First-principles data

| formula | theory | result |
|---|---|---|
| RuO2(101) [P42/mnm] deposited on GeO2(101) [P42/mnm] | r²SCAN+rVV10 | closest atomic contact across the interface 1.90 Å; interface dipole potential -1.32 eV |
| BiAlO3(11-20) [R3c] deposited on Si(110) [Fd-3m] | r²SCAN+rVV10 | closest atomic contact across the interface 1.67 Å |
| Pnnm Pd2B(010) on P-4m2 InGaSb2(112) [zincblende (110)] | r²SCAN+rVV10 | closest atomic contact across the interface 2.41 Å; interface dipole potential 0.124 eV |
| Cr(110) [Im-3m] deposited on ZnTiO3(10-14) [R-3] | r²SCAN+rVV10 | closest atomic contact across the interface 1.96 Å; interface dipole potential 0.395 eV |
| Sc5Si3(10-10) [P63/mcm] deposited on CuGaS2(101) [I-42d] | r²SCAN+rVV10 | closest atomic contact across the interface 2.19 Å; interface dipole potential -1.64 eV |
| Hf3Ge2(100) [P4/mbm] deposited on Cu2CdSiSe4(010) [Pmn21] | r²SCAN+rVV10 | closest atomic contact across the interface 2.35 Å; interface dipole potential -1.13 eV |
| Al(110) [Fm-3m] deposited on Y2SiO5(10-1) [C2/c] | r²SCAN+rVV10 | closest atomic contact across the interface 1.85 Å; interface dipole potential 1.04 eV |
| TmMg(100) [Pm-3m] deposited on ZnSiAs2(100) [I-42d] | r²SCAN+rVV10 | closest atomic contact across the interface 2.58 Å; interface dipole potential -1.47 eV |
| Ni3Si(100) [Pm-3m] deposited on TiO2(112) [I41/amd] | r²SCAN+rVV10 | closest atomic contact across the interface 1.87 Å; interface dipole potential -0.31 eV |
| SiO2(001) [P41212] deposited on P2O5(100) [Pnma], lattice match 2 | r²SCAN+rVV10 | closest atomic contact across the interface 1.56 Å |
| ThO2(111) [Fm-3m] deposited on Si(111) [Fd-3m], lattice match 3 | r²SCAN+rVV10 | closest atomic contact across the interface 1.73 Å |
| Ti2AlN(0001) [P63/mmc] deposited on CaMg2As2(10-11) [P-3m1], lattice match 2 | r²SCAN+rVV10 | closest atomic contact across the interface 2.50 Å; interface dipole potential 2.50 eV |
| MoTe2(001) [P21/m] deposited on Na2HgO2(001) [I4/mmm] | r²SCAN+rVV10 | closest atomic contact across the interface 3.13 Å; interface dipole potential 1.07 eV |
| Pm-3m NiAl(110) on P4mm BaTiO3(110) | r²SCAN+rVV10 | closest atomic contact across the interface 1.80 Å; interface dipole potential 1.19 eV |
| Im-3m Ta(111) on P-1 In4Sn3O12(001) | r²SCAN+rVV10 | closest atomic contact across the interface 1.96 Å; interface dipole potential -0.993 eV |
| TiAl3(101) [I4/mmm] deposited on InSe(0001) [R3m] | r²SCAN+rVV10 | closest atomic contact across the interface 2.39 Å; interface dipole potential -0.71 eV |
| C2/m Sr2Ru3O10(110) on Fdd2 Ba3P4(100) | r²SCAN+rVV10 | closest atomic contact across the interface 1.52 Å |
| P6/mmm NdGa2(10-12) on P-3m1 BaMg2P2(10-11) | r²SCAN+rVV10 | closest atomic contact across the interface 2.74 Å; interface dipole potential 0.233 eV |
| FeF2(110) [P42/mnm] deposited on SiO2(01-11) [P3221] | r²SCAN+rVV10 | closest atomic contact across the interface 1.61 Å |
| NiSb(10-11) [P63/mmc] deposited on ErNiSb(110) [F-43m] | r²SCAN+rVV10 | closest atomic contact across the interface 2.30 Å; interface dipole potential 0.652 eV |
| I4/mmm WSi2(101) on R-3c Al2O3(0001) | r²SCAN+rVV10 | closest atomic contact across the interface 1.80 Å; interface dipole potential 1.26 eV |
| Fm-3m PaN(110) on F-43m TiCoSb(110) | r²SCAN+rVV10 | closest atomic contact across the interface 2.06 Å; interface dipole potential -1.22 eV |
| Ta6S(10-1) [C2/c] deposited on Zr3GeO8(001) [I-42m] | r²SCAN+rVV10 | closest atomic contact across the interface 1.99 Å; interface dipole potential -0.21 eV |
| Sn(100) [I41/amd] deposited on Zn2SnO4(001) [Imma] [spinel (100)] | r²SCAN+rVV10 | closest atomic contact across the interface 2.17 Å; interface dipole potential 0.02 eV |